Task: estimate the r2SCAN+rVV10 result for SnTeS4 [No. 10].
Answer: unit cell volume 143.7 Å³ and number of formula units Z 1

Task: estimate the GGA-PBEsol result for Ti2MoGe2 [No. 12].
Answer: unit cell volume (Z = 2) 157.3 Å³

Task: estimate the PET-OMAD-S+D3(BJ) (machine-learned potential) result for Si2SeS3 [No. 5].
Answer: unit cell volume 252.7 Å³, number of formula units Z 2 and volume per atom 21.06 Å³

Task: estimate the rev-vdW-DF2 result for Sr2Pb2O3S [No. 42].
Answer: unit cell volume (Z = 4) 677.4 Å³ and volume per atom 21.17 Å³

Q: What does MACE-MPA-0 (machine-learned potential) give for WMoB2 [No. 119]?
A: The unit cell volume is 167.5 Å³ and the number of formula units Z is 4.

Q: What does GGA-PBE give for RuCoNi [No. 156]?
A: The unit cell volume is 36.20 Å³ and the number of formula units Z is 1.

Q: What does non-SCC DFTB (tight binding) give for 4H diamond (carbon) [No. 194]?
A: The unit cell volume (8 atoms) is 45.51 Å³.

Q: What does HSE give for CaIn2As [P4/mmm]?
A: The unit cell volume is 100.1 Å³ and the number of atoms in the cell is 4.